First-principles data

crystal & space group & method & result \\
\hline
C$_{16}$H$_{16}$Cl$_2$GaNO$_3$ & P-1, triclinic & r2SCAN+rVV10 & hole effective mass at 18° from [110] 11 m₀; m*$_h$ (∥ [1−10]) 28 m₀ \\
CoO$_8$SbSr$_4$ & Cmmm, orthorhombic & r2SCAN+U & hole effective mass along c 6.0 m₀; hole effective mass along b 6.1 m₀; effective mass of holes in the a direction 6.3 m₀ \\
BiFO$_4$Te & C2/m, monoclinic & DFT (r2SCAN) & hole effective mass along b 0.51 m₀; hole eff. mass (2° from bc-plane normal) 1.7 m₀; hole effective mass at 2° from the c axis 7.7 m₀ \\
CsMnO$_8$Se$_2$ & C2/m, monoclinic & DFT (r2SCAN) & hole effective mass along b 3.3 m₀ \\
Ba$_2$O$_6$ReSr & R-3, rhombohedral & DFT (r2SCAN) & effective mass of holes in the a–b plane 3.0 m₀; hole effective mass along c 2.4 m₀ \\
BaCs$_2$F$_6$Sr & P2$_1$/c, monoclinic & DFT (r2SCAN) & hole effective mass at 8° from [10−1] 3.7 m₀; hole eff. mass (27° from bc-plane normal) 3.8 m₀; hole effective mass along b 3.8 m₀ \\
BaSr4Ti5O15 & P4/mmm & DFT (r2SCAN) & effective mass of holes in the a–b plane 1.9 m₀; hole effective mass along c 2.6 m₀ \\
Mg$_4$Se$_6$Sn & Cc, monoclinic & r2SCAN+rVV10 & valence-band hole effective mass at an angle of 4° to a 1.7 m₀; hole effective mass along b 2.5 m₀; effective mass of holes at 4° to the ab-plane normal 3.1 m₀ \\
BaGeO$_8$S$_2$ & R-3m, rhombohedral & DFT (r2SCAN) & effective mass of holes in the a–b plane 1.2 m₀ \\
InLa$_2$O$_7$Sb & Imma, orthorhombic & DFT (r2SCAN) & effective mass of holes in the a direction 0.68 m₀; hole effective mass along b 1.6 m₀; hole effective mass along c 3.2 m₀ \\
CaAu2SnSe4 & I222 & r2SCAN+rVV10 & hole effective mass along b 0.48 m₀; hole effective mass along c 0.66 m₀; effective mass of holes in the a direction 2.7 m₀ \\
Ba2RhTaO6 & P63/mmc & DFT (r2SCAN) & effective mass of holes in the a–b plane 3.2 m₀; hole effective mass along c 23 m₀ \\